We ran DFT (r2SCAN) on La5Pt2Sn (I4/mcm) and found that its saturation magnetic polarisation J$_{s}$ is 0.024 T and its degree of spin polarisation at the Fermi energy is 10 %.

When interstitial Al in CaAl2Te4 (P4/nbm) (in the growth that favours it most) is calculated with r2SCAN+rVV10 with HSE06 band edges (remark: further charges may be stable), the energy of formation for net charge +3 with the electron chemical potential at the VBM is 0.30 eV, the energy of formation for net charge +2 with the electron chemical potential at the VBM is 0.15 eV, the energy of formation for net charge +1 with the electron chemical potential at the VBM is 0.43 eV and the energy of formation for net charge 0 with the electron chemical potential at the VBM is 2.39 eV.

We ran DFT (r2SCAN) on YbNiIn4 (Cmcm) and found that its modulus of elasticity in shear is 32.2 GPa, its tensile modulus is 83.3 GPa, its Poisson's ratio is 0.29, its calculated density is 8.73 g/cc, its bulk modulus −V(∂P/∂V) is 67.0 GPa and its universal elastic anisotropy index is 0.65.

We ran PBE0 on an Y-on-Hf substitution next to an O-site vacancy in hafnon (HfSiO$_{4}$) and found that its pair binding energy (energy released on pairing) for ($\mathrm{Y_{Hf}}$-$\mathrm{V_{O}}$)$^{+}$ formed from $\mathrm{Y_{Hf}}^{-}$ + $\mathrm{V_{O}}^{2+}$ is 0.98 eV, its pair binding energy (energy released on pairing) for ($\mathrm{Y_{Hf}}$-$\mathrm{V_{O}}$)$^{-}$ formed from $\mathrm{Y_{Hf}}^{-}$ + $\mathrm{V_{O}}^{0}$ is 0.34 eV, its pair binding energy (energy released on pairing) for ($\mathrm{Y_{Hf}}$-$\mathrm{V_{O}}$)$^{2-}$ formed from $\mathrm{Y_{Hf}}^{-}$ + $\mathrm{V_{O}}^{-}$ is -0.18 eV and its pair binding energy (energy released on pairing) for ($\mathrm{Y_{Hf}}$-$\mathrm{V_{O}}$)$^{3-}$ formed from $\mathrm{Y_{Hf}}^{-}$ + $\mathrm{V_{O}}^{2-}$ is -0.97 eV.

When Ta$_{2}$CrMn$_{3}$ (R-3m) is calculated with DFT (PBEsol), the atomic volume is 12.9 Å³ per atom.

We ran DFT (r2SCAN) on ZrTiRh (P4/nmm) and found that its unscreened Drude ħω_p is 3.60 eV, its unscreened plasma energy (minimum over polarisation directions) is 2.57 eV, its lowest plasmon excitation energy is 9.84 eV, its Q$_{LSP}$ (−ε′/ε″) at 633 nm is 0.08, its solar absorptivity of the opaque material is 39 % and its daylight transmittance of a 10 nm film is 18 %.

When ZnMoF$_{6}$ (C2/m) is calculated with r2SCAN+U shifted to the HSE06 gap, the refractive index at 589 nm in a direction 53° from the a axis is 1.56, the refractive index for 589 nm light polarised parallel to the b-axis is 1.61 and the RI at 589 nm (19° from the c axis) is 1.61.

We ran DFT (r2SCAN) on Ca$_{8}$Pt$_{2}$Ag (Cm) and found that its DOS at the Fermi level (SOC included) is 0.72 per eV per atom.

We ran HSE06+SOC on electrons in Mg3CrN4 (Pmn21) and found that its maximum power factor per unit relaxation time (PF/τ) at 300 K is 18 ×10¹⁰ W/(m K² s), its maximum power factor per unit relaxation time (PF/τ) at 600 K is 29 ×10¹⁰ W/(m K² s) and its maximum power factor per unit relaxation time (PF/τ) at 900 K is 31 ×10¹⁰ W/(m K² s).

When the (0001) surface plane of CaBe$_{2}$As$_{2}$ (P-3m1) (outermost layer Be, subsurface As, from the bulk band edges) is calculated with hybrid DFT (HSE06), the CBM depth below vacuum is 3.58 eV.

We ran r2SCAN+rVV10 on Y$_{4}$CTe$_{3}$ (Cmmm) and found that its elastic stiffness constant C$_{44}$ is 41.4 GPa, its elastic stiffness constant C$_{55}$ is 71.3 GPa and its elastic stiffness constant C$_{66}$ is 38.4 GPa.

When Ba$_{5}$SnCl$_{5}$ (C2/m) is calculated with r2SCAN+rVV10, the orbital-resolved DOS at E$_{F}$ for Ba 5d (eV⁻¹ per Ba atom) is 0.58, the orbital-resolved DOS at E$_{F}$ for Sn 5s (eV⁻¹ per Sn atom) is 0.001, the orbital-resolved DOS at E$_{F}$ for Sn 5p (eV⁻¹ per Sn atom) is 0.088 and the orbital-resolved DOS at E$_{F}$ for Cl 3p (eV⁻¹ per Cl atom) is 0.016.

When NiCu5Au4 (P4/mmm) is calculated with DFT (r2SCAN), the bulk elastic modulus is 164 GPa.

We ran PBEsol+DMFT on L12 Fe3Pt (Pm-3m) and found that its largest screened d-shell local moment in the paramagnetic phase is 2.276 Bohr magnetons and its largest instantaneous d-shell magnetic moment is 2.643 Bohr magnetons.

When Co$_{5}$NiGa$_{6}$ (Cmmm) is calculated with DFT (r2SCAN), the ρλ product along the least favorable axis is 35.4 ×10⁻¹⁶ Ω m² and the current spin polarization is 11 %.

When chkalovite (Na$_{2}$BeSi$_{2}$O$_{6}$) is calculated with DFT (r2SCAN), the a-axis electron effective mass is 0.50 m_0, the b-axis electron effective mass is 0.51 m_0 and the effective mass of electrons along the crystallographic c axis is 0.52 m_0.

We ran PET-OMat-S (machine-learned potential) on Cd$_{4}$Co (Ibam) (remark: without LO-TO splitting) and found that its top zone-centre optical mode is 222 cm⁻¹.

We ran DFT (r2SCAN) on CrIrSe$_{4}$ (P2$_{1}$/c) and found that its density of states at the Fermi level is 0.39 per eV per atom.

We ran DFT (r2SCAN) on MnB$_{2}$ (R-3m) and found that its calculated density is 5.33 g/cc, its energy above the convex hull of competing phases is 80 meV per atom, its E$_{coh}$ per atom is 5.46 eV/atom and its density of states at the Fermi level is 0.30 per eV per atom. Measurements on MnB2 (hexagonal, P6/mmm) find a density of 5.34 g/cm³ (theoretical density).

We ran DFT (r2SCAN) on Ca$_{3}$PdAg$_{2}$ (P4/mmm) and found that its formation energy from the elements is -0.41 eV/atom.

When pyrochlore Lu$_{2}$Sn$_{2}$O$_{7}$ is calculated with r2SCAN shifted to the HSE06 gap, the long-wavelength index of refraction is 1.96, the high-frequency relative permittivity is 3.85, the index of refraction at 589 nm is 1.99, the Abbe number is 43, the photon energy at which the direct absorption coefficient reaches 1 μm⁻¹ is 4.89 eV and the calculated absorption onset relative to the band gap is 0.47 eV.

When Ca$_{4}$GeS$_{5}$ (I4) is calculated with DFT (r2SCAN), the Ca RMS displacement per axis at 298 K is 0.097 Å, the Ge RMS displacement per axis at 298 K is 0.173 Å and the S RMS displacement per axis at 298 K is 0.101 Å.

We ran DFT (r2SCAN) on SrMnGa$_{3}$ (Pm-3m) and found that its modulus of elasticity in shear is 37.5 GPa, its tensile modulus is 92.6 GPa, its Poisson's ratio is 0.23, its calculated density is 5.52 g/cc, its bulk modulus −V(∂P/∂V) is 57.8 GPa and its universal elastic anisotropy index is 3.9.

We ran SevenNet-l3i5 (machine-learned potential) on YNaSn2S4 (P2/m) and found that its bulk elastic modulus is 50 GPa.

We ran DFT (PBEsol) on a (110)-oriented film of PdCu$_{4}$Zn$_{5}$ (≈8 Å thick, Zn → Mg substitution at the outermost Zn sites) and found that its electron work function is 4.01 eV.

We ran HSE06+SOC on n-type carriers in C$_{10}$H$_{16}$Ag$_{2}$I$_{4}$N$_{4}$ (P-1) and found that its absolute Seebeck coefficient S(T = 900 K) at doping level N = 1e+18 cm⁻³ is -709 μV K⁻¹, its absolute Seebeck coefficient S(T = 900 K) at doping level N = 1e+19 cm⁻³ is -511 μV K⁻¹, its absolute Seebeck coefficient S(T = 900 K) at doping level N = 1e+20 cm⁻³ is -313 μV K⁻¹ and its absolute Seebeck coefficient S(T = 900 K) at doping level N = 1e+21 cm⁻³ is -118 μV K⁻¹.

We ran DFT (r2SCAN) on ordered RhGe$_{0.5}$Si$_{0.5}$ (P2$_{1}$/m) and found that its Drude plasma frequency is 3.08 eV, its root mean square (RMS) electron velocity on the Fermi surface is 3.59 ×10⁵ m/s, its ρ$_{0}$ × λ is 20.2 ×10⁻¹⁶ Ω m², its minimum plasma frequency is 1.60 eV, its maximum plasma energy ħω_p is 4.39 eV and its ρλ along the most favorable axis is 10.7 ×10⁻¹⁶ Ω m².

When CaAu$_{2}$ (Imma) is calculated with PBEsol+SOC, the resistivity at 300 K with current parallel to a is 9.0 micro-ohm cm, the electrical resistivity along the b axis at 300 K is 16 micro-ohm cm and the c-axis resistivity at 300 K is 12 micro-ohm cm.

When a film of TiAl$_{3}$ on H-terminated diamond (110) is calculated with r2SCAN with HSE06 band edges (remark: this method failed its lab check), the E$_{c}$ − E$_{F}$ at the interface is 4.85 eV and the E$_{F}$ − E$_{v}$ at the interface is 0.44 eV.

When BaCaAu$_{2}$Ag$_{2}$ (P-3m1) (8 GPa) is calculated with DFT (r2SCAN), the density of states N(E) averaged over approximately E$_{F}$ ± 0.2 eV is 0.298 states/eV per atom.

We ran DFT (r2SCAN) on La$_{2}$NiPt$_{3}$In$_{2}$ (P3m1) and found that its ρλ product along the least favorable axis is 28.3 ×10⁻¹⁶ Ω m².

When C10H8N2O8 (P21/c) is calculated with r2SCAN+rVV10, the atomic volume is 9.2 Å³ per atom.